Calculated properties

r2SCAN gives LiTlOs<sub>2</sub>O<sub>8</sub> (lithium thallium osmium oxide) in No. 12 a Curie point of 9.3 K, a magnetic transition temperature (MFA) of 12 K, a θ<sub>CW</sub> of 12 K and a width of the magnon spectrum of 13 meV.

r2SCAN predicts that Ba<sub>2</sub>YTiO<sub>6</sub> (barium yttrium titanium oxide) in No. 225 has a Curie point of 129 K, a magnetic transition temperature (MFA) of 174 K, a θ<sub>CW</sub> of 174 K and a width of the magnon spectrum of 872 meV.

r2SCAN+U+rVV10 gives Rb<sub>3</sub>MnBr<sub>7</sub> (rubidium manganese bromide) in No. 127 a Curie point of 36 K, a magnetic transition temperature (MFA) of 85 K, a θ<sub>CW</sub> of 85 K and a width of the magnon spectrum of 29 meV.

r2SCAN+U gives In<sub>2</sub>VO<sub>5</sub> (indium vanadium oxide) in No. 33 a Curie point of 35 K, a magnetic transition temperature (MFA) of 81 K, a θ<sub>CW</sub> of 81 K, a width of the magnon spectrum of 71 meV, a spin-wave exchange stiffness D of 54 meV Å² and an exchange constant A of 0.23 pJ/m.

r2SCAN gives V2CrFe in P4/mmm a Curie point of 1810 K, a magnetic transition temperature (MFA) of 2520 K, a θ<sub>CW</sub> of -6000 K and a width of the magnon spectrum of 843 meV.

r2SCAN predicts that NaCr5S8 in Cm has a Curie point of 114 K, a magnetic transition temperature (MFA) of 195 K, a θ<sub>CW</sub> of -47 K, a width of the magnon spectrum of 56 meV, a spin-wave exchange stiffness D of 248 meV Å² and an exchange constant A of 1.2 pJ/m.

r2SCAN+U gives Mg<sub>2</sub>CrF<sub>6</sub> (magnesium chromium fluoride) in No. 136 a Curie point of 1.3 K, a magnetic transition temperature (MFA) of 1.9 K, a θ<sub>CW</sub> of 1.9 K, a width of the magnon spectrum of 0.42 meV, a spin-wave exchange stiffness D of 0.78 meV Å² and an exchange constant A of 0.01 pJ/m.

r2SCAN predicts that KNa<sub>4</sub>Pd<sub>3</sub>F<sub>12</sub> (potassium sodium palladium fluoride) in No. 204 has a Curie point of 20 K, a magnetic transition temperature (MFA) of 29 K, a θ<sub>CW</sub> of 29 K and a width of the magnon spectrum of 84 meV.

r2SCAN predicts that intermetallic Ti<sub>4</sub>NbCo<sub>3</sub> in No. 47 has a Curie point of 426 K, a magnetic transition temperature (MFA) of 546 K and a θ<sub>CW</sub> of 546 K.

r2SCAN gives NiBO3 in R-3c a Curie point of 370 K, a magnetic transition temperature (MFA) of 525 K, a θ<sub>CW</sub> of 525 K and a width of the magnon spectrum of 590 meV.

r2SCAN predicts that PdF<sub>3</sub> (palladium fluoride) in No. 167 has a Curie point of 325 K, a magnetic transition temperature (MFA) of 498 K, a θ<sub>CW</sub> of 498 K and a width of the magnon spectrum of 649 meV. Measurements on PdF3 (LiSbF6 type, R-3) find a Curie-Weiss temperature of 13 K. Measurements on PdF3 (R-3) find a Curie temperature of 10 K.

r2SCAN+rVV10 predicts that KLiRuCl<sub>6</sub> (potassium lithium ruthenium chloride) in No. 163 has a Curie point of 12 K, a magnetic transition temperature (MFA) of 16 K, a θ<sub>CW</sub> of 16 K, a width of the magnon spectrum of 6.0 meV, a spin-wave exchange stiffness D of 27 meV Å² and an exchange constant A of 0.10 pJ/m.

r2SCAN gives Cs<sub>3</sub>BaTc<sub>2</sub>O<sub>8</sub> (cesium barium technetium oxide) in No. 164 a Curie point of 29 K, a magnetic transition temperature (MFA) of 37 K, a θ<sub>CW</sub> of 37 K and a width of the magnon spectrum of 29 meV.